First-principles data

compound; symmetry; functional; result
La4IrAg; F-43m; r²SCAN; "convex hull distance ΔE_hull 13 meV/atom; E_coh 4.73 eV atom⁻¹; total density of states (TDOS) at EF 1.02 per eV per atom; γ_bare 14.46 mJ/(mol K²); volumetric mass density 7.98 g/cm3; formation enthalpy with spin-orbit coupling -0.437 eV atom⁻¹"
MnCr2MoO8; Cmmm; r2SCAN+U; "convex hull distance ΔE_hull 38 meV/atom; total density of states (TDOS) at EF 0.27 per eV per atom; γ_bare 7.7 mJ/(mol K²); volumetric mass density 5.29 g/cm3"
SrZnIn2; Cmcm; r²SCAN; "convex hull distance ΔE_hull 46 meV/atom; E_coh 2.46 eV atom⁻¹; total density of states (TDOS) at EF 0.38 per eV per atom; γ_bare 3.56 mJ/(mol K²); volumetric mass density 5.99 g/cm3"
Hf6C5O; C2/m; r²SCAN; "convex hull distance ΔE_hull 0.0 meV/atom; E_coh 8.01 eV atom⁻¹; total density of states (TDOS) at EF 0.18 per eV per atom; γ_bare 5.2 mJ/(mol K²); volumetric mass density 12.81 g/cm3; formation enthalpy with spin-orbit coupling -1.420 eV atom⁻¹"